{"formula": "lead diselenide (PbSe2)", "sg": "#136", "xc": "LDA", "unit cell volume [Å³]": 177.6, "number of atoms in the cell": 6}
{"formula": "tantalum silicide (TaSi)", "sg": "#65", "xc": "LDA", "cell volume [Å³]": 60.73, "number of atoms in the cell": 4, "volume per atom [Å³]": 15.18}
{"formula": "barium magnesium oxide (BaMg2O3)", "sg": "#71", "xc": "rigid-ion Morse (force field)", "unit cell volume (12 atoms) [Å³]": 160.0, "volume per atom [Å³]": 13.33}
{"formula": "Rb3In2Bi3", "sg": "Cmcm", "xc": "r2SCAN+rVV10", "cell volume V [Å³]": 1223, "number of formula units Z": 4}